Computed values

crystal, space group, system, method, density of states within about 0.4 eV of the Fermi level [states/eV per atom]
Ta₃MoSi₂C₆, P3m1, "B_C defect (site 5 of 6), 1 in 24", HSE06, 0.297